Calculated properties

compound	space group	method	result
SrNiPdBi2	No. 11	r2SCAN	principal EFG component V_zz at the Sr site 1.12 ×10²¹ V/m²; quadrupole asymmetry parameter for strontium 0.89; absolute value of eQV_zz/h at the strontium nucleus 8.23 MHz; maximum strontium nuclear quadrupole resonance (NQR) frequency 1.28 MHz; principal EFG component V_zz at the Ni site -0.73 ×10²¹ V/m²; quadrupole asymmetry parameter for nickel 0.14
SrHfSb	No. 139	SG4	lowest zone-center optical phonon frequency (negative if imaginary) 80.56 1/cm
TiFe5Co6	No. 65	r2SCAN	saturation magnetisation μ_0M_s 2.05 T; P(E_F) 8 %
NbMoN2	No. 164	optB86b-vdW	electronic density of states near the Fermi level (within about 0.2 eV) 0.412 states/eV per atom; Fermi velocity averaged over the Fermi surface 5.871 10⁵ m/s